Compound; Space group; Method; Lightness (L*); a*; CIELAB b*; CIELAB chroma C*
Y3GaS2; Immm; r²SCAN; 69; 1; 6; 6
Ru₇W; P6̄m2; r²SCAN; 86; -1; 1; 2
Ta₄GeC₂N; P6̄m2; r²SCAN; 79; -2; 4; 5
CuDyAs₂; P4/nmm; r²SCAN; 72; 5; 5; 7
La₂CaBaTe₄; P2/m; r2SCAN+rVV10; 43; 3; -17; 17
Pt₂Rh₄V; C2/m; r²SCAN; 90; 1; 1; 2
AuZr₄N₂; Cmcm; r²SCAN; 76; 2; 5; 5
AlGa₅Ti₆; C2/m; r²SCAN; 74; 1; 1; 1
CuZnSb2; Amm2; r²SCAN; 83; -1; 10; 10
NbCuSe₂; P2₁/m; r²SCAN; 66; 0.00; -6; 6
Al₉Ni₂Ba; P6/mmm; r²SCAN; 84; 0.00; 1; 1
ZnAu₃Mg; P2₁/m; r²SCAN; 91; -1; 10; 10